First-principles data

Within r²SCAN, amorphous tungsten-zirconium-nitrogen (56 at.% W, 5 at.% Zr and 39 at.% N) (remark: a learned potential made the glass) is found to have a phonon entropy Sph (T = 300 K) of 3.09 k_B per atom and a zero-point energy of 55.2 meV/atom.
Within PBEsol+DMFT, Co2Ag2Ir3 (Cm) (+0.8% biaxial strain in the (001) plane) is found to have a Sommerfeld parameter γ of 59.626 mJ/(mol K²).
Ru2Co3 (C2/m) was studied in PBEsol+DMFT, where its Sommerfeld parameter γ equals 38.315 mJ/(mol K²).
LaRh5As2 (Immm) was studied in r²SCAN, where its ΔE_hull equals 11 meV/atom, its cohesive energy Ec equals 5.32 eV atom⁻¹, its D(EF) equals 0.56 per eV per atom, its γ_band equals 10.56 mJ/(mol K²) and its ρ_calc equals 9.97 g cm⁻³.
Within PBEsol+DMFT, LiRuO3 (P21/m) is found to have a Sommerfeld parameter γ of 9.875 mJ/(mol K²).
Within r²SCAN, Ti3CoAl3Ge2 (P-62m) is found to have a ΔE_hull of 70 meV/atom, a cohesive energy Ec of 4.67 eV atom⁻¹, a D(EF) of 0.50 per eV per atom, a γ_band of 10.62 mJ/(mol K²) and a ρ_calc of 5.25 g cm⁻³.
Within r²SCAN, Ca2Ni5Si4 (Fmmm) is found to have a ΔE_hull of 63 meV/atom, a cohesive energy Ec of 4.76 eV atom⁻¹, a D(EF) of 0.61 per eV per atom, a γ_band of 15.8 mJ/(mol K²) and a ρ_calc of 4.91 g cm⁻³.
Tl3Mn2HfSe6 (C2/m) was studied in r2SCAN+rVV10, where its ΔE_hull equals 16 meV/atom, its cohesive energy Ec equals 3.95 eV atom⁻¹, its D(EF) equals 0.32 per eV per atom, its γ_band equals 9.1 mJ/(mol K²), its ρ_calc equals 7.73 g cm⁻³ and its formation enthalpy with spin-orbit coupling equals -0.845 eV atom⁻¹.
Within PBEsol+DMFT, MoP2 (Cmc21) is found to have a Sommerfeld parameter γ of 1.419 mJ/(mol K²).
amorphous Al43.2Mg2.8O27N27 was studied in r2SCAN+rVV10 (remark: a learned potential made the glass), where its phonon entropy Sph (T = 300 K) equals 1.48 k_B per atom and its zero-point energy equals 92.7 meV/atom.
Mg3AuSn (Pmma) was studied in r²SCAN, where its ΔE_hull equals 109 meV/atom, its cohesive energy Ec equals 2.66 eV atom⁻¹, its D(EF) equals 0.32 per eV per atom, its γ_band equals 3.75 mJ/(mol K²), its ρ_calc equals 5.97 g cm⁻³ and its formation enthalpy with spin-orbit coupling equals -0.305 eV atom⁻¹.
Within r2SCAN+rVV10, Ba3GeCl2 (C2/c) is found to have a ΔE_hull of 19 meV/atom, a cohesive energy Ec of 4.05 eV atom⁻¹, a D(EF) of 0.10 per eV per atom, a γ_band of 1.50 mJ/(mol K²) and a ρ_calc of 4.32 g cm⁻³.
MoPt6In (P4/mmm) was studied in r²SCAN, where its ΔE_hull equals 20 meV/atom, its cohesive energy Ec equals 5.62 eV atom⁻¹, its D(EF) equals 0.54 per eV per atom, its γ_band equals 10.24 mJ/(mol K²), its ρ_calc equals 18.2 g cm⁻³ and its formation enthalpy with spin-orbit coupling equals -0.334 eV atom⁻¹.
W2MoAl (P42/mmc) was studied in r²SCAN, where its ΔE_hull equals 19 meV/atom, its cohesive energy Ec equals 6.43 eV atom⁻¹, its D(EF) equals 0.40 per eV per atom, its γ_band equals 3.76 mJ/(mol K²), its ρ_calc equals 13.32 g cm⁻³ and its formation enthalpy with spin-orbit coupling equals -0.124 eV atom⁻¹.
Ni2Te (Cmcm) (+1.5% biaxial strain in the (010) plane, other dimensions held) was studied in PBEsol+DMFT, where its Sommerfeld parameter γ equals 12.189 mJ/(mol K²).
Within PBEsol+DMFT, a (100)-oriented surface of Hf4Fe (I4/m) (11.5 Å film) is found to have a Sommerfeld parameter γ of 15.730 mJ/(mol K²).
PaN (Fm-3m) was studied in r2SCAN, harmonic, where its ratio of the frequencies just above and just below the lowest phonon gap in r2SCAN (1 for a gapless spectrum) equals 1.86, its ZPVE (r²SCAN) equals 48.6 meV/atom and its r2SCAN vibrational entropy at 298 K equals 50.8 J/(mol K).
RhAuGa4 (Imma) was studied in r²SCAN, where its ΔE_hull equals 33 meV/atom, its cohesive energy Ec equals 3.74 eV atom⁻¹, its D(EF) equals 0.35 per eV per atom, its γ_band equals 4.86 mJ/(mol K²), its ρ_calc equals 9.05 g cm⁻³ and its formation enthalpy with spin-orbit coupling equals -0.378 eV atom⁻¹.
La4Ag3Sb8 (I-42m) was studied in r2SCAN+rVV10, where its ΔE_hull equals 41 meV/atom, its cohesive energy Ec equals 4.11 eV atom⁻¹, its D(EF) equals 0.38 per eV per atom, its γ_band equals 13.3 mJ/(mol K²), its ρ_calc equals 7.41 g cm⁻³ and its formation enthalpy with spin-orbit coupling equals -0.861 eV atom⁻¹.
La5Cu4Ag (P4/mmm) was studied in r²SCAN, where its ΔE_hull equals 44 meV/atom, its cohesive energy Ec equals 3.95 eV atom⁻¹, its D(EF) equals 0.75 per eV per atom, its γ_band equals 17.6 mJ/(mol K²) and its ρ_calc equals 7.04 g cm⁻³.
amorphous Si89B11 oxynitride with 10% N was studied in r2SCAN+rVV10 (remark: a learned potential made the glass; the cells have voids), where its phonon entropy Sph (T = 300 K) equals 1.59 k_B per atom and its zero-point energy equals 108 meV/atom.
AgGa8Al2 (P4/mmm) was studied in r²SCAN, where its ΔE_hull equals 129 meV/atom, its cohesive energy Ec equals 2.86 eV atom⁻¹, its D(EF) equals 0.35 per eV per atom, its γ_band equals 9.0 mJ/(mol K²) and its ρ_calc equals 6.11 g cm⁻³.
YAgO3 (Pbcm) was studied in r²SCAN, where its vibrational contribution to the entropy at 50 K equals 7.5 J/(mol K), its vibrational contribution to the entropy at 100 K equals 28.5 J/(mol K), its vibrational contribution to the entropy at 200 K equals 72.0 J/(mol K), its vibrational contribution to the entropy at 298 K equals 108.5 J/(mol K), its vibrational contribution to the entropy at 600 K equals 185.0 J/(mol K) and its vibrational contribution to the entropy at 1000 K equals 246.0 J/(mol K).
ScNi6Ge4 (P-6m2) was studied in r²SCAN, where its ΔE_hull equals 0.0 meV/atom, its cohesive energy Ec equals 4.76 eV atom⁻¹, its D(EF) equals 0.53 per eV per atom, its γ_band equals 13.9 mJ/(mol K²) and its ρ_calc equals 7.96 g cm⁻³.